DFT results

Crystal & Symmetry & Theory & Bulk modulus B [GPa] \\
\hline
Ba$_4$AlNbO$_8$ & P2$_1$/c, monoclinic & r2SCAN & 80.9 \\
Ba3AsN & C2/m & r²SCAN+rVV10 & 29.3 \\